DFT results

Within HSE06+D3, Ti3TeO5 (space group P31m) is found to have a computed minimum direct band gap of 2.612 eV.
CsRbSnTeS2 (space group C2/m, no. 12) was studied in r²SCAN+rVV10, where its closest Sn–S contact distance equals 2.34 Å, its closest Sn–Te contact distance equals 2.68 Å, its closest Rb–S contact distance equals 3.24 Å and its closest Cs–S contact distance equals 3.50 Å.
C14H21NO (space group P2_1, no. 4) was studied in r²SCAN+rVV10 shifted to the HSE06 gap, where its n∞ equals 1.65, its clamped-ion dielectric permittivity ε(∞) equals 2.73, its 589 nm refractive index equals 1.67, its static electronic birefringence equals 0.036, its birefringence at 589 nm equals 0.037 and its Abbe coefficient equals 41.
Within HSE, a calcium antisite on the silver site in CaAgScS3 (space group P2_1/m, no. 11) is found to have a (+1/0) level relative to the valence band maximum of 1.54 eV and a (+1/0) level's depth below the conduction band minimum of 0.02 eV.
CaIn2Ge2 (space group P-3m1, no. 164) was studied in r²SCAN, where its imaginary part of the interband dielectric function at 3 eV equals 27 and its imaginary part of the interband dielectric function at 5 eV equals 8.1.
B2 NpTe was studied in r²SCAN+rVV10, where its Re(ε) at 633 nm equals 7.4 and its imaginary part of the relative permittivity at 633 nm equals 7.1.
Within r²SCAN, Hf2S3 (space group C2/m) is found to have a bulk elastic modulus of 91 GPa.
CoSi4 (space group I4/mmm, no. 139) was studied in BEEF-vdW, where its electronic DOS in a window of about ±0.4 eV centered on the Fermi energy equals 0.291 states/eV per atom.